* Ti2ZrMoS8 [P2/m]: r2SCAN+rVV10 (remark: another spin order may be lower) total spin moment 1.79 μB per formula unit
* triclinic PdTeS [P-1]: r2SCAN+rVV10 total spin moment 0.00 μB/formula unit
* KFeSe3 [R-3m]: HSE06 magnetic moment per formula unit 0.11 μB
* cubic ZrNb3N3 [Pm-3m]: PBEsol total magnetic moment per formula unit 0.00 μB
* trigonal Co2IrBi [P-3]: r2SCAN+rVV10 (remark: the magnetic order is undecided) total magnetic moment 3.69 μB per formula unit
* triclinic Ca16BiMo15O48 [P1]: r2SCAN+U total spin moment 3.00 μB per formula unit
* hexagonal Co4MgGe [P-6m2]: PBE (remark: another spin order may be lower) total magnetic moment 3.90 μB per formula unit
* tetragonal Mg2MnRh5B2 [P4/mbm]: r2SCAN total magnetic moment 0.00 μB per formula unit